Calculated properties

Crystal; Symmetry; Theory; Remark; Result
Y5PTe4; I4/mmm, no. 139; r2SCAN+rVV10; -; "elastic shear modulus 37.8 GPa; elastic modulus 95.6 GPa; Poisson's ratio 0.26; ρ_calc 5.91 g/cc; modulus of hydrostatic compression 66.6 GPa; universal anisotropy 1.0"
Zn2Ni2La3Si4; Immm, no. 71; DFT-r2SCAN; -; avg. Im ε_inter for λ from 800 to 2500 nm 25
Fm-3m TbAs(100) on P63cm YInO3(10-10); -; r2SCAN+rVV10 with HSE06 band edges; "this method failed a lab check: a barrier's change between two metals on one substrate; 4f levels left out"; "n-type barrier height 0.410 eV; p-type barrier height 3.16 eV"
trigonal HfS2(0001)/cuprite Cu2O(111) stack; -; r2SCAN+rVV10; -; "separation work 0.661 J m⁻²; minimum atom–atom distance between film and substrate 2.25 Å; interface dipole 0.590 eV"